Compound  Symmetry  Method  Optical reflectivity R at 450 nm [%]  Optical reflectivity R at 550 nm [%]  Optical reflectivity R at 633 nm [%]  Optical reflectivity R at 650 nm [%]
TiAu<sub>2</sub>Zn<sub>2</sub>  Cmcm, #63  r2SCAN  48  49  52  53
GaHf2Te4  C2/m  r²SCAN+rVV10  28  35  44  45
TiGa6  P63/mmc  r2SCAN  61  63  61  61
Zr<sub>5</sub>SbP<sub>2</sub>  I4/mcm, #140  r2SCAN  43  49  54  55
Re<sub>2</sub>Co<sub>21</sub>B<sub>6</sub>  Fm-3m, #225  r2SCAN  55  59  61  61
Ca2PdCu4Ge3  P-4m2  r2SCAN  47  57  65  65
Ag5Au6Zn  Cmmm  r2SCAN  43  85  91  92
Sr<sub>2</sub>YPd<sub>4</sub>Ge<sub>3</sub>  P-4m2, #115  r2SCAN  42  48  52  52
MoRh<sub>2</sub>  Pnma, #62  r2SCAN  68  68  66  66
LuNi4B  P6/mmm  r2SCAN  60  61  62  62
Au<sub>5</sub>In<sub>2</sub>Ga  P1, #1  r2SCAN  74  75  77  76
Zr<sub>3</sub>NbBi  C2/m, #12  r2SCAN  53  53  56  56
CaAu<sub>4</sub>In<sub>2</sub>Al  R-3m, #166  r2SCAN  74  72  72  71
Hf2ZnIn  P4/mmm  r2SCAN  46  44  49  50
Fe<sub>3</sub>Rh<sub>4</sub>Si  I4/mmm, #139  r2SCAN  55  53  54  53
Pt<sub>3</sub>Cu<sub>2</sub>In  Cmmm, #65  r2SCAN  57  54  58  58